DFT results

formula  symmetry  case  method  remark  result
wurtzite-stannite Cu$_{2}$ZnSiS$_{4}$ (010)/trigonal Hf$_{2}$N$_{2}$S (0001)  -  -  r2SCAN+rVV10  -  work of separation 1.04 J/m2; shortest nearest-neighbor distance across the interface 1.97 Å; interface dipole barrier -0.128 eV
trigonal ordered Ba$_{0.5}$Ca$_{0.5}$GaAl  P$\bar{3}$m1, No. 164  -  r2SCAN  -  imaginary part of the interband dielectric function at 3 eV 16; imaginary part of the interband dielectric function at 5 eV 6.2
monoclinic VZrNaO$_{5}$  C2/c, No. 15  -  r2SCAN  -  theoretical minimum direct energy gap 2.88 eV
cubic LuPd (110)/orthorhombic Sr$_{2}$SnS$_{4}$ (100), fit 2  -  -  r2SCAN+rVV10  -  shortest nearest-neighbor distance across the interface 2.44 Å; interface dipole barrier 0.745 eV
trigonal MnCaSbO$_{6}$  P$\bar{3}$1c, No. 163  -  r2SCAN+U  -  vib. free energy (50 K) 67 meV atom⁻¹; vib. free energy (100 K) 65 meV atom⁻¹; vib. free energy (200 K) 56 meV atom⁻¹; vib. free energy (298 K) 40 meV atom⁻¹; vib. free energy (600 K) -45 meV atom⁻¹; vib. free energy (1000 K) -213 meV atom⁻¹
rhombohedral Sb$_{2}$SeBr  R$\bar{3}$m, No. 166  -  r2SCAN+rVV10  -  density of states at the Fermi level with spin-orbit coupling 0.013 per eV per atom
rhombohedral DyOF  R$\bar{3}$m, No. 166  Dy monovacancy (V$_\text{Dy}$)  r2SCAN with HSE06 band edges  4f levels left out  E(3-/2-) - E$_{VBM}$ 2.15 eV; E$_{CBM}$ - E(3-/2-) 4.51 eV
tetragonal ordered Ta$_{1.5}$Nb$_{0.5}$Mo  I4/mmm, No. 139  I4/mmm chemical order, 67% hetero-pairs  PET-OMAD-S (machine-learned potential)  -  S-wave velocity of the polycrystalline material 1.736 km/s; Debye temperature Θ$_{D}$ from the average sound velocity 228.9 K
tetragonal Pb$_{4}$Ti$_{5}$  I4/mmm, No. 139  -  BEEF-vdW  -  net spin moment 0.08 μB/atom
hexagonal FeMn$_{3}$N$_{3}$  P6$_{3}$/mmc, No. 194  -  r2SCAN + spin-orbit coupling  -  magnetic anisotropy energy density -2.76 MJ/m³; anisotropy energy E$_{ani}$ -0.35 meV per magnetic atom
rhombohedral Ga$_{7}$Se$_{10}$  R32, No. 155  -  r2SCAN+rVV10 shifted to the HSE06 gap  -  n(E ⊥ c) at 589 nm 2.76; index of refraction along c at a wavelength of 589 nm 2.81
1:2 ordered perovskite Ta$_{2}$MgBa$_{3}$O$_{9}$  -  calculated at 300 K  r2SCAN  -  cubic-to-harmonic force ratio in percent at classical thermal displacements 14; four-phonon scattering as a percentage of all scattering of heat-carrying phonons 6; coherences' conductivity κ$_{C}$ as a percentage of total lattice thermal conductivity 7
Cs3K2LiBi2  R-3m  -  r2SCAN  doubtful  m$_{h}$* (harmonic average over directions) 1.566 m_0
TaMnCoAl  F-43m  -  r2SCAN + spin-orbit coupling  -  Δ$_{SO}$ 0.044 eV; SOC-induced valence-band spin splitting 0.00 meV; spin splitting Δ$_{CB}$ 0.00 meV; CB spin-splitting coefficient α 0.12 eV Å
orthorhombic BiNa$_{2}$Cs  Pmmn, No. 59  -1.5% [010] uniaxial strain  PBEsol  -  min. optical phonon freq. at Γ (imag. as negative) 38.08 cm^-1
tetragonal Ga$_{3}$Pd$_{12}$Cr  P4/mmm, No. 123  -  r2SCAN  -  ⟨q$_{Bader}$⟩(Cr) 1.05 e; ⟨q$_{Bader}$⟩(Pd) -0.26 e; ⟨q$_{Bader}$⟩(Ga) 0.69 e
tetragonal Au$_{4}$Rb$_{10}$O$_{3}$  I4/mmm, No. 139  -  r2SCAN  -  shortest Rb–O distance 2.64 Å; shortest Rb–Au distance 3.53 Å
hexagonal Al$_{5}$Sr$_{2}$Ba  P6$_{3}$/mmc, No. 194  -  r2SCAN  -  shear modulus G 29.7 GPa; E 71.9 GPa; Poisson's coefficient ν 0.21; crystallographic density D$_{x}$ 3.41 g/cm3; modulus of hydrostatic compression 41.3 GPa; universal elastic anisotropy index 0.03
cubic GaPtIrFe  F$\bar{4}$3m, No. 216  -  SevenNet-0 (machine-learned potential)  -  min. optical phonon freq. at Γ (imag. as negative) 22.23 cm^-1
tetragonal CoCa$_{2}$LiN$_{2}$  P4$_{2}$/mnm, No. 136  -  HSE06  -  theoretical electronic band gap 2.15 eV
hexagonal CoB  P6$_{3}$/mmc, No. 194  -  r2SCAN  -  K$_{0}$ 301 GPa
tetragonal Co$_{4}$Ca$_{2}$Ge$_{3}$P  P4mm, No. 99  -  r2SCAN  -  magnetization 0.074 T; electron spin polarisation at ε$_{F}$ 19 %
orthorhombic SnZrHf  Pnma, No. 62  neutral Hf-on-Sn antisite defect (Hf$_\text{Sn}$), 24-atom simulation cell, with respect to the elemental phases  MACE-MPA-0 (machine-learned potential)  -  defect formation enthalpy ΔH$_{f}$ 1.37 eV
BaPt2Cu2  I4/mmm  -  SevenNet-0 (machine-learned potential)  -  min. optical phonon freq. at Γ (imag. as negative) 14.21 cm^-1